Simulation summary

| Crystal | Space group | Functional | Interband threshold energy E$_{ib}$ [eV] | Solar absorptance of an opaque sample [%] | T$_{vis}$ of a 10 nm film [%] | Width of the hyperbolic region [eV] | Mean imaginary part of the interband dielectric function from 800 to 2500 nm |
|---|---|---|---|---|---|---|---|
| BiPtInO$_{6}$ (bismuth platinum indium oxide) | P4$_{2}$nm, no. 102 | DFT-r2SCAN | 1.18 | 74 | 59 | 0.00 | 0.88 |